First-principles data

scheelite-type ErVO₄ by r²SCAN → distance to the next valence band 0.00 eV
rhombohedral RbZr₂(AsO₄)₃ in R3̄c, no. 167 by r²SCAN → distance to the next valence band 0.00 eV
monoclinic C₁₂H₁₂CdO₆ in C2/c, no. 15 by r²SCAN+rVV10 → distance to the next valence band 0.00 eV
tetragonal Tl₄HgI₆ in P4/mnc, no. 128 by r²SCAN+rVV10 → distance to the next valence band 0.13 eV
Na2Sn(PO4)2 in P-3 by r²SCAN → distance to the next valence band 0.00 eV
monoclinic Rb₃DyY₂Se₆ in C2/m, no. 12 by r²SCAN+rVV10 → distance to the next valence band 0.00 eV
tetragonal SrHI in P4/nmm, no. 129 by r²SCAN+rVV10 → distance to the next valence band 0.70 eV
triclinic VN₃S₂Cl₂ in P1̄, no. 2 by r²SCAN+rVV10 → distance to the next valence band 0.21 eV
Li2ReH9 in Cm by r²SCAN → distance to the next valence band 0.08 eV
monoclinic Rb₂YBiTe₄ in P2/m, no. 10 by r²SCAN+rVV10 → distance to the next valence band 0.00 eV
tetragonal RbKNa₂S₂ in P4mm, no. 99 by r²SCAN+rVV10 → distance to the next valence band 0.00 eV
monoclinic Cs₂RbKBr₄ in P2/m, no. 10 by r²SCAN+rVV10 → distance to the next valence band 0.00 eV